{"formula": "Rb3BaSbTe", "sg": "P-6m2, no. 187", "case": "element: Ba", "xc": "r2SCAN+rVV10, harmonic, at constant volume", "constant-volume heat capacity at 298 K (r2SCAN, harmonic approximation) [J/(mol K)]": 148.2}